Computed values

crystal & symmetry & system & method & result \\
\hline
barium yttrium oxide (BaY$_2$O$_4$) & Pnma & at 300 kelvin & DFT-r2SCAN & median group velocity of heat-carrying phonons along the direction of highest thermal conductivity 2.1 km s⁻¹; τ$_{median}$ of heat carriers along the axis of largest κ 5.5 ps \\
GeAsSe & Pnna & at 300 kelvin & r²SCAN+rVV10 & median group velocity of heat-carrying phonons along the direction of highest thermal conductivity 1.6 km s⁻¹; τ$_{median}$ of heat carriers along the axis of largest κ 25 ps \\
beta-MnNaO$_2$ & - & at 600 kelvin & r²SCAN+U & median group velocity v$_g$ of the heat carriers in the most thermally resistive direction 3.1 km s⁻¹; median lifetime of heat-carrying phonons along the direction of lowest thermal conductivity 4.7 ps \\
cesium erbium zinc selenide (CsErZnSe$_3$) & Cmcm & at 300 kelvin & r²SCAN+rVV10 & median group velocity of heat-carrying phonons along the direction of highest thermal conductivity 1.3 km s⁻¹; τ$_{median}$ of heat carriers along the axis of largest κ 10 ps \\
Al$_3$AgAs$_2$Te$_2$ & P-4m2 & at 600 kelvin & r²SCAN+rVV10 & median group velocity v$_g$ of the heat carriers in the most thermally resistive direction 1.7 km s⁻¹; median lifetime of heat-carrying phonons along the direction of lowest thermal conductivity 20 ps \\
AcLaO$_2$Te & I4mm & at 300 kelvin & DFT-r2SCAN & median group velocity v$_g$ of the heat carriers in the most thermally resistive direction 1.6 km s⁻¹; median lifetime of heat-carrying phonons along the direction of lowest thermal conductivity 29 ps \\
tetragonal CuMgO2 & I41/amd, No. 141 & calculated at 600 K & DFT-r2SCAN & median group velocity of heat-carrying phonons along the direction of highest thermal conductivity 3.8 km s⁻¹; τ$_{median}$ of heat carriers along the axis of largest κ 5.6 ps \\
Sr$_2$BN$_2$Br & R-3m & at 600 kelvin & DFT-r2SCAN & thermal-conductivity-weighted median phonon group velocity 2.1 km s⁻¹ \\
tungsten selenide (WSe$_2$) & P-6m2 & at 300 kelvin & r²SCAN+rVV10 & median group velocity of heat-carrying phonons along the direction of highest thermal conductivity 2.2 km s⁻¹; τ$_{median}$ of heat carriers along the axis of largest κ 51 ps \\
αII-VO$_5$P & - & at 600 kelvin & r²SCAN+rVV10 & median group velocity of heat-carrying phonons along the direction of highest thermal conductivity 2.7 km s⁻¹; τ$_{median}$ of heat carriers along the axis of largest κ 1.3 ps \\
WTeSe & P-6m2 & at 600 kelvin & r²SCAN+rVV10 & median group velocity of heat-carrying phonons along the direction of highest thermal conductivity 1.9 km s⁻¹; τ$_{median}$ of heat carriers along the axis of largest κ 20 ps \\
Fe$_2$Sr$_3$O$_4$Cl$_2$ & I4/mmm & at 600 kelvin & r²SCAN+U & median group velocity v$_g$ of the heat carriers in the most thermally resistive direction 1.5 km s⁻¹; median lifetime of heat-carrying phonons along the direction of lowest thermal conductivity 3.4 ps \\
LaYZn2As2O2 & P4mm & at 600 K & DFT-r2SCAN & median group velocity of heat-carrying phonons along the direction of highest thermal conductivity 1.9 km s⁻¹; τ$_{median}$ of heat carriers along the axis of largest κ 2.8 ps \\
platinum telluride (PtTe) & R-3m & at 300 kelvin & r²SCAN+rVV10 & median group velocity of heat-carrying phonons along the direction of highest thermal conductivity 1.3 km s⁻¹; τ$_{median}$ of heat carriers along the axis of largest κ 43 ps \\
yttrium palladium oxide (Y$_2$PdO$_4$) & Pbca & at 600 kelvin & DFT-r2SCAN & median group velocity of heat-carrying phonons along the direction of highest thermal conductivity 2.3 km s⁻¹; τ$_{median}$ of heat carriers along the axis of largest κ 2.7 ps \\
Cu3Nb2O8 & P-1 & at 600 K & DFT-r2SCAN & median group velocity v$_g$ of the heat carriers in the most thermally resistive direction 1.4 km s⁻¹; median lifetime of heat-carrying phonons along the direction of lowest thermal conductivity 1.8 ps \\